Simulation summary

Calculations on NiSnO3 (nickel stannate) in No. 161 with r2SCAN+U yield a shear modulus of 93.0 GPa, a Young's modulus of 241 GPa, a Poisson ratio of 0.29, a density of 6.79 g/cm³, a hydrostatic bulk modulus of 194 GPa and a universal anisotropy index of 0.06.